DFT results

Q: What does DFT-PBE give for CuPt-ordered Ga2PAs (R3m) (uniaxial strain ε = +1.5% along [0001])?
A: The unit cell dimension a is 3.967 Å, the c is 19.79 Å, the ρ_calc is 4.532 g/cc, the mean nearest-neighbor separation is 2.423 Å, the d_min(P–first shell) is 2.406 Å and the maximum first-shell P–neighbour separation r_max is 2.422 Å.